K2CrF5 (C2/c) by r2SCAN+U => volume of the conventional unit cell 489.0 Å³, number of atoms in the cell 32, volume per atom 15.28 Å³